With r²SCAN, we obtain for B4CaN2OSc4 (P-3m1, #164) a unit cell volume (24 atoms) of 267.4 Å³.

With r²SCAN, we obtain for Li3Be2As2Cl (I4/mmm) a unit cell volume of 244.3 Å³ and a number of atoms in the cell of 16.